## HoNiB4 in I4/mmm, no. 139
DFT-r2SCAN results
Drude plasma frequency: 2.79 eV
r.m.s. Fermi speed: 3.27 ×10⁵ m/s
ρ·λ: 22.7 ×10⁻¹⁶ Ω m²
plasma frequency along the direction where it is lowest: 2.76 eV
largest principal plasma frequency: 2.85 eV
resistivity × MFP along the best axis: 21.6 ×10⁻¹⁶ Ω m²

## Mg2Ir in Cmcm, no. 63
DFT-r2SCAN results
Drude plasma frequency: 4.76 eV
r.m.s. Fermi speed: 7.21 ×10⁵ m/s
ρ·λ: 16.4 ×10⁻¹⁶ Ω m²
plasma frequency along the direction where it is lowest: 3.85 eV
largest principal plasma frequency: 5.79 eV
resistivity × MFP along the best axis: 11.4 ×10⁻¹⁶ Ω m²

## Ni6Cu5Sb in P2/m
DFT-r2SCAN results
Drude plasma frequency: 4.32 eV
r.m.s. Fermi speed: 3.99 ×10⁵ m/s
ρ·λ: 11.7 ×10⁻¹⁶ Ω m²
plasma frequency along the direction where it is lowest: 3.69 eV
largest principal plasma frequency: 5.13 eV
resistivity × MFP along the best axis: 8.82 ×10⁻¹⁶ Ω m²

## La2RhPdGe4 in Amm2, no. 38
DFT-r2SCAN results
Drude plasma frequency: 4.37 eV
r.m.s. Fermi speed: 5.44 ×10⁵ m/s
ρ·λ: 15.0 ×10⁻¹⁶ Ω m²
plasma frequency along the direction where it is lowest: 2.40 eV
largest principal plasma frequency: 5.18 eV
resistivity × MFP along the best axis: 10.7 ×10⁻¹⁶ Ω m²

## Zr2NiGe in P21/m, no. 11
DFT-r2SCAN results
Drude plasma frequency: 3.21 eV
r.m.s. Fermi speed: 3.03 ×10⁵ m/s
ρ·λ: 15.5 ×10⁻¹⁶ Ω m²
plasma frequency along the direction where it is lowest: 2.61 eV
largest principal plasma frequency: 3.79 eV
resistivity × MFP along the best axis: 11.8 ×10⁻¹⁶ Ω m²

## Sr4Ga3Sn in Pmm2, no. 25
DFT-r2SCAN results
Drude plasma frequency: 2.34 eV
r.m.s. Fermi speed: 3.39 ×10⁵ m/s
ρ·λ: 32.7 ×10⁻¹⁶ Ω m²
plasma frequency along the direction where it is lowest: 1.17 eV
largest principal plasma frequency: 2.83 eV
resistivity × MFP along the best axis: 23.6 ×10⁻¹⁶ Ω m²

## Nd5Ga3 in I4/mcm, no. 140
DFT-r2SCAN results
Drude plasma frequency: 1.79 eV
r.m.s. Fermi speed: 1.78 ×10⁵ m/s
ρ·λ: 32.1 ×10⁻¹⁶ Ω m²
plasma frequency along the direction where it is lowest: 1.25 eV
largest principal plasma frequency: 2.00 eV
resistivity × MFP along the best axis: 26.4 ×10⁻¹⁶ Ω m²

## 4H-Au
DFT-r2SCAN results
Drude plasma frequency: 8.77 eV
r.m.s. Fermi speed: 13.8 ×10⁵ m/s
ρ·λ: 8.90 ×10⁻¹⁶ Ω m²
plasma frequency along the direction where it is lowest: 8.20 eV
largest principal plasma frequency: 9.05 eV
resistivity × MFP along the best axis: 8.24 ×10⁻¹⁶ Ω m²
measured: Au (Fm-3m): plasma energy = 9.06 eV (Drude fit to measured dielectric function)